Rb2CoAgH6 in P-3m1 / r2SCAN meta-GGA / energy above the convex hull 0.0 meV atom⁻¹ / cohesive energy 2.52 eV/atom / mass density 3.77 g/cm3
AlCa2FO3 in P4/nmm / r2SCAN meta-GGA / energy above the convex hull 23 meV atom⁻¹ / cohesive energy 5.93 eV/atom / mass density 3.56 g/cm3
La4GaSb in C2/c / r2SCAN meta-GGA / energy above the convex hull 76 meV atom⁻¹ / cohesive energy 4.23 eV/atom / mass density 6.56 g/cm3 / ΔE_f with SOC -0.715 eV/atom
C10H6Br2Cl2CuF2N2 in P21/c / r2SCAN+rVV10 / energy above the convex hull 288 meV atom⁻¹ / cohesive energy 4.72 eV/atom / mass density 2.44 g/cm3
Br2Pa2Rb3S5 in I4/mmm / r2SCAN+rVV10 / energy above the convex hull 70 meV atom⁻¹ / cohesive energy 4.71 eV/atom / mass density 4.47 g/cm3 / ΔE_f with SOC -1.843 eV/atom
C14H20O6 in P-1 / r2SCAN+rVV10 / energy above the convex hull 150 meV atom⁻¹ / cohesive energy 4.69 eV/atom / mass density 1.34 g/cm3
O1-CoO2 in P-3m1 / r2SCAN+U+rVV10 / energy above the convex hull 201 meV atom⁻¹ / mass density 5.11 g/cm3
Ba3Cu2HgO10SrTl2 in I4mm / r2SCAN+U / energy above the convex hull 11 meV atom⁻¹ / mass density 7.34 g/cm3 / ΔE_f with SOC -1.764 eV/atom
CdCl6KMn in C2/c / r2SCAN+U+rVV10 / energy above the convex hull 42 meV atom⁻¹ / mass density 2.83 g/cm3
Br6CaInNa in P-31c / r2SCAN+rVV10 / energy above the convex hull 14 meV atom⁻¹ / cohesive energy 3.25 eV/atom / mass density 3.95 g/cm3
F6K2Rh in P-3m1 / r2SCAN meta-GGA / energy above the convex hull 0.0 meV atom⁻¹ / cohesive energy 3.84 eV/atom / mass density 3.76 g/cm3
elpasolite AmCl6Cs2Na / r2SCAN+rVV10 / energy above the convex hull 0.0 meV atom⁻¹ / cohesive energy 3.70 eV/atom / mass density 3.97 g/cm3 / ΔE_f with SOC -2.395 eV/atom; vs observed: formation enthalpy = -2315.8 kJ/mol, or -2.4002 eV/atom (single crystal, 298.15 K)
As2CaSi in C2/c / r2SCAN meta-GGA / energy above the convex hull 68 meV atom⁻¹ / cohesive energy 3.82 eV/atom / mass density 3.81 g/cm3
Rb2K3InPb8 in R-3m / r2SCAN meta-GGA / energy above the convex hull 5 meV atom⁻¹ / cohesive energy 2.38 eV/atom / mass density 6.25 g/cm3 / ΔE_f with SOC -0.336 eV/atom
AtCs2HO in P21/m / r2SCAN+rVV10 / energy above the convex hull 23 meV atom⁻¹ / mass density 4.71 g/cm3 / ΔE_f with SOC -1.460 eV/atom
Cs2ReCl4F2 in C2/m / r2SCAN+rVV10 / energy above the convex hull 42 meV atom⁻¹ / cohesive energy 3.89 eV/atom / mass density 4.49 g/cm3 / ΔE_f with SOC -2.040 eV/atom
O8P2RbV in P21/c / r2SCAN meta-GGA / energy above the convex hull 0.0 meV atom⁻¹ / cohesive energy 5.36 eV/atom / mass density 3.06 g/cm3
W2MoTe2S4 in P-6m2 / r2SCAN+rVV10 / energy above the convex hull 87 meV atom⁻¹ / cohesive energy 5.08 eV/atom / mass density 7.46 g/cm3 / ΔE_f with SOC -0.606 eV/atom
CsNaPtF6 in P312 / r2SCAN meta-GGA / energy above the convex hull 28 meV atom⁻¹ / cohesive energy 3.74 eV/atom / mass density 4.28 g/cm3 / ΔE_f with SOC -2.344 eV/atom
C14H13NO6Zn in P-1 / r2SCAN+rVV10 / energy above the convex hull 145 meV atom⁻¹ / cohesive energy 5.08 eV/atom / mass density 1.82 g/cm3
Ba5S6Sr in C2/m / r2SCAN+rVV10 / energy above the convex hull 10 meV atom⁻¹ / cohesive energy 5.07 eV/atom / mass density 4.22 g/cm3
BiCsO6Te in P312 / r2SCAN meta-GGA / energy above the convex hull 27 meV atom⁻¹ / cohesive energy 3.69 eV/atom / mass density 5.41 g/cm3 / ΔE_f with SOC -1.154 eV/atom
Ca3AgBi2 in Pnma / r2SCAN+rVV10 / energy above the convex hull 74 meV atom⁻¹ / cohesive energy 3.29 eV/atom / mass density 5.96 g/cm3 / ΔE_f with SOC -0.784 eV/atom
Cs2Np2PbSe6 in C2/m / r2SCAN+rVV10 / energy above the convex hull 0.0 meV atom⁻¹ / cohesive energy 4.26 eV/atom / mass density 5.98 g/cm3
C3H4N2OS in P21/c / r2SCAN+rVV10 / energy above the convex hull 129 meV atom⁻¹ / cohesive energy 4.65 eV/atom / mass density 1.74 g/cm3
Ag2BaS2SiTe2 in Fmm2 / r2SCAN+rVV10 / energy above the convex hull 82 meV atom⁻¹ / cohesive energy 3.88 eV/atom / mass density 5.40 g/cm3 / ΔE_f with SOC -0.807 eV/atom
Hg2I6TlU in R-3 / r2SCAN+U / energy above the convex hull 175 meV atom⁻¹ / mass density 5.92 g/cm3
H2InO6Pu in P-1 / r2SCAN meta-GGA / energy above the convex hull 90 meV atom⁻¹ / cohesive energy 4.52 eV/atom / mass density 6.56 g/cm3 / ΔE_f with SOC -1.836 eV/atom
Tl4CaU3O12 in Im-3m / r2SCAN meta-GGA / energy above the convex hull 7 meV atom⁻¹ / cohesive energy 5.67 eV/atom / mass density 8.99 g/cm3 / ΔE_f with SOC -2.625 eV/atom
CsPrS2 in P63/mmc / r2SCAN+rVV10 (remark: 4f levels left out) / energy above the convex hull 0.0 meV atom⁻¹ / mass density 4.48 g/cm3
Ag2CdF4 in Cmmm / r2SCAN meta-GGA / energy above the convex hull 83 meV atom⁻¹ / cohesive energy 3.12 eV/atom / mass density 5.62 g/cm3
GePTe in Pnna / r2SCAN+rVV10 / energy above the convex hull 45 meV atom⁻¹ / cohesive energy 3.37 eV/atom / mass density 4.43 g/cm3 / ΔE_f with SOC 0.001 eV/atom